| compound | symmetry | system | functional | remark | result |
|---|---|---|---|---|---|
| RhCoRu2Ni2 | Cm | at 4 GPa | MS-PBEl | - | mean density of states in a window of roughly ±0.4 eV centred on E_F 1.182 states/eV per atom; spin polarization P close to the Fermi level -3.31 %; largest local magnetic moment (spin contribution) 1.709 Bohr magnetons |
| CoCu₃ | No. 63 | parallel (FM) spin order | DFT-LDA | - | mean density of states in a window of roughly ±0.4 eV centred on E_F 0.760 states/eV per atom; spin polarization P close to the Fermi level -52.85 %; largest local magnetic moment (spin contribution) 1.326 Bohr magnetons |
| HfTiS₄ | No. 164 | (2+2) SL | DFT-LDA | - | mean density of states in a window of roughly ±0.4 eV centred on E_F 0.450 states/eV per atom |
| Sc8As4S3 | C2/m | In substituting for Sc (next to 3 As and 2 S), 12.5% In | r2SCAN-L | - | mean density of states in a window of roughly ±0.4 eV centred on E_F 0.378 states/eV per atom |
| Y₂Pt₃CuGe₄ | No. 115 | Y_Pt× (5-fold site), 30-atom supercell | r²SCAN | - | mean density of states in a window of roughly ±0.4 eV centred on E_F 0.365 states/eV per atom |
| MgCr₅Se₈ | No. 216 | - | DFT-LDA | - | mean density of states in a window of roughly ±0.4 eV centred on E_F 0.338 states/eV per atom; spin polarization P close to the Fermi level 80.03 %; largest local magnetic moment (spin contribution) 3.295 Bohr magnetons |
| CaCoAuGe₂ | No. 22 | - | DFT-LDA | - | mean density of states in a window of roughly ±0.4 eV centred on E_F 0.676 states/eV per atom; spin polarization P close to the Fermi level -22.88 %; largest local magnetic moment (spin contribution) 0.954 Bohr magnetons |
| TiCo | Pm-3m | Ga substituting for Co, 1 in 16 | r²SCAN | - | mean density of states in a window of roughly ±0.4 eV centred on E_F 0.664 states/eV per atom; spin polarization P close to the Fermi level 62.03 %; total spin magnetic moment of the cell 13.88 Bohr magnetons; largest local magnetic moment (spin contribution) 1.355 Bohr magnetons |
| Ba₂LaTi₂O₇ | No. 139 | V_Ti×, 24-atom supercell | MGGAC | - | mean density of states in a window of roughly ±0.4 eV centred on E_F 0.479 states/eV per atom |
| V2Co3Pt | Cmmm | - | GGA-PBEsol | doubtful: it relaxed to a cell whose proportions differ from the given one's by over 8% | mean density of states in a window of roughly ±0.4 eV centred on E_F 1.082 states/eV per atom |
| Ni₂In₃ | No. 164 | W_Ni, substituted fraction x = 1/12 | GGA-PBEsol | - | mean density of states in a window of roughly ±0.4 eV centred on E_F 0.438 states/eV per atom |
| ScRh₂NiB | No. 123 | - | r²SCAN | doubtful: the average over energy may be far from the value at the Fermi level itself, and can even change the other way | mean density of states in a window of roughly ±0.4 eV centred on E_F 0.152 states/eV per atom |